Computed values

Hf2Pt2CuZn [Ibam]
functional: DFT (r2SCAN)
unscreened free-carrier plasma energy ħω_p: 3.51 eV
smallest principal Drude plasma energy ħω_p: 3.26 eV
energy of the lowest-lying plasmon: 14.86 eV
quasi-static Q$_{LSPR}$ (−ε$_{1}$/ε$_{2}$) at 633 nm: 0.01
solar absorptance α$_{s}$ (opaque): 42 %
daylight transmittance of a 10 nm film: 21 %

SrIrB [Cmce]
functional: DFT (r2SCAN)
unscreened free-carrier plasma energy ħω_p: 2.55 eV
smallest principal Drude plasma energy ħω_p: 1.32 eV
energy of the lowest-lying plasmon: 10.91 eV
solar absorptance α$_{s}$ (opaque): 52 %
daylight transmittance of a 10 nm film: 37 %
width of the hyperbolic frequency range: 0.00 eV

hexagonal Sc$_{3}$CuGa$_{5}$ [P$\bar{6}$2m, no. 189]
functional: DFT (r2SCAN)
unscreened free-carrier plasma energy ħω_p: 3.41 eV
smallest principal Drude plasma energy ħω_p: 2.96 eV
energy of the lowest-lying plasmon: 14.74 eV
solar absorptance α$_{s}$ (opaque): 45 %
daylight transmittance of a 10 nm film: 21 %
width of the hyperbolic frequency range: 0.00 eV

hexagonal HfZr$_{6}$Bi$_{2}$ [P$\bar{6}$2m, no. 189]
functional: DFT (r2SCAN)
unscreened free-carrier plasma energy ħω_p: 1.57 eV
smallest principal Drude plasma energy ħω_p: 1.45 eV
energy of the lowest-lying plasmon: 16.62 eV
quasi-static Q$_{LSPR}$ (−ε$_{1}$/ε$_{2}$) at 633 nm: 0.10
solar absorptance α$_{s}$ (opaque): 43 %
daylight transmittance of a 10 nm film: 24 %

tetragonal Ba$_{2}$Sc$_{2}$Bi$_{2}$P [I4/mmm, no. 139]
functional: r2SCAN+rVV10
unscreened free-carrier plasma energy ħω_p: 2.02 eV
smallest principal Drude plasma energy ħω_p: 1.25 eV
energy of the lowest-lying plasmon: 10.42 eV
solar absorptance α$_{s}$ (opaque): 62 %
daylight transmittance of a 10 nm film: 35 %
width of the hyperbolic frequency range: 0.00 eV

orthorhombic Ca$_{2}$RhIrN$_{2}$ [Pmmm, no. 47]
functional: DFT (r2SCAN)
unscreened free-carrier plasma energy ħω_p: 5.61 eV
smallest principal Drude plasma energy ħω_p: 2.95 eV
energy of the lowest-lying plasmon: 12.76 eV
quasi-static Q$_{LSPR}$ (−ε$_{1}$/ε$_{2}$) at 633 nm: 0.80
solar absorptance α$_{s}$ (opaque): 38 %

hexagonal Sr$_{5}$Ga$_{2}$Al$_{3}$Sn [P$\bar{6}$m2, no. 187]
functional: DFT (r2SCAN)
unscreened free-carrier plasma energy ħω_p: 2.39 eV
smallest principal Drude plasma energy ħω_p: 2.15 eV
energy of the lowest-lying plasmon: 11.55 eV
solar absorptance α$_{s}$ (opaque): 48 %
daylight transmittance of a 10 nm film: 24 %
width of the hyperbolic frequency range: 0.00 eV

Mg3Ga3Al [C2/m]
functional: DFT (r2SCAN)
unscreened free-carrier plasma energy ħω_p: 5.05 eV
smallest principal Drude plasma energy ħω_p: 3.86 eV
energy of the lowest-lying plasmon: 13.39 eV
solar absorptance α$_{s}$ (opaque): 32 %
daylight transmittance of a 10 nm film: 9 %
width of the hyperbolic frequency range: 0.00 eV

orthorhombic Ni$_{2}$RhGe [Fmmm, no. 69]
functional: DFT (r2SCAN)
unscreened free-carrier plasma energy ħω_p: 2.66 eV
smallest principal Drude plasma energy ħω_p: 2.14 eV
energy of the lowest-lying plasmon: 18.15 eV
quasi-static Q$_{LSPR}$ (−ε$_{1}$/ε$_{2}$) at 633 nm: 0.02
solar absorptance α$_{s}$ (opaque): 38 %
daylight transmittance of a 10 nm film: 15 %

hexagonal Hf$_{4}$SbAsP$_{2}$ [P$\bar{6}$m2, no. 187]
functional: DFT (r2SCAN)
unscreened free-carrier plasma energy ħω_p: 2.60 eV
smallest principal Drude plasma energy ħω_p: 1.89 eV
energy of the lowest-lying plasmon: 19.36 eV
solar absorptance α$_{s}$ (opaque): 47 %
daylight transmittance of a 10 nm film: 29 %
width of the hyperbolic frequency range: 0.00 eV

orthorhombic CaAgGa$_{2}$ [Pnma, no. 62]
functional: DFT (r2SCAN)
unscreened free-carrier plasma energy ħω_p: 3.91 eV
smallest principal Drude plasma energy ħω_p: 2.99 eV
energy of the lowest-lying plasmon: 12.15 eV
solar absorptance α$_{s}$ (opaque): 43 %
daylight transmittance of a 10 nm film: 15 %
width of the hyperbolic frequency range: 0.00 eV

Ca5Mg3 [I4/mcm]
functional: DFT (r2SCAN)
unscreened free-carrier plasma energy ħω_p: 3.76 eV
smallest principal Drude plasma energy ħω_p: 3.68 eV
energy of the lowest-lying plasmon: 9.27 eV
quasi-static Q$_{LSPR}$ (−ε$_{1}$/ε$_{2}$) at 633 nm: 3.1
solar absorptance α$_{s}$ (opaque): 18 %
daylight transmittance of a 10 nm film: 63 %